DFT results

When RuInCa2O6 (C2/m) is calculated with r²SCAN shifted to the HSE06 gap, the calculated absorption edge offset above E_g is 0.17 eV, the direct absorption edge (α = 10 μm⁻¹) is 2.98 eV, the direct-transition absorption coefficient α(589 nm) is 0.00 per μm and the maximum theoretical PV efficiency for a 0.5-micrometer-thick absorber (direct absorption only) is 9.4 %. We ran HSE06 + SOC on electron transport in HfBa4O6 (R-3c) and found that its S (900 K, doping 1e+18 cm⁻³) is -767 μV K⁻¹, its S (900 K, doping 1e+19 cm⁻³) is -568 μV K⁻¹, its S (900 K, doping 1e+20 cm⁻³) is -370 μV K⁻¹ and its S (900 K, doping 1e+21 cm⁻³) is -176 μV K⁻¹. We ran DFT-r2SCAN on In2Ni4ZrHf (P-6m2) and found that its 5s orbital population per In atom (occupied states) is 1.2, its In 5s-band center vs. E_F (occupied states) is -6.53 eV, its 5p orbital population per In atom (occupied states) is 2.5 and its In 5p-band center vs. E_F (occupied states) is -3.06 eV. We ran DFT-r2SCAN on Sc4InSbO (Cmcm) and found that its partial DOS of Sc 3d states at E_F per eV and Sc atom is 0.78, its partial DOS of In 5s states at E_F per eV and In atom is 0.010, its partial DOS of In 5p states at E_F per eV and In atom is 0.27, its partial DOS of Sb 5s states at E_F per eV and Sb atom is 0.007, its partial DOS of Sb 5p states at E_F per eV and Sb atom is 0.10 and its partial DOS of O 2p states at E_F per eV and O atom is 0.041. When BaPbScTaO6 (R3m) is calculated with DD-r²SCANH with spin-orbit coupling, the energy by which the lowest direct gap exceeds the band gap with the DD-r2SCANH functional is 0.18 eV. We ran DFT-PBEsol on CsAuBr6 (R-3) and found that its lowest zone-centre optic mode frequency (negative when imaginary) is 35.26 cm^-1. When YbO2H2Cl (P21/m) (at T = 300 K) is calculated with r²SCAN+rVV10, the cubic anharmonicity of the forces at classical thermal amplitudes as a percentage of the harmonic term is 18, the % of heat-carrying phonon scattering from 4ph processes is 9 and the tunnelling contribution as a percentage of thermal conductivity is 6. We ran DFT-PBEsol on BiSrBaF (P4/nmm) (remark: doubtful) and found that its ε_s is 20.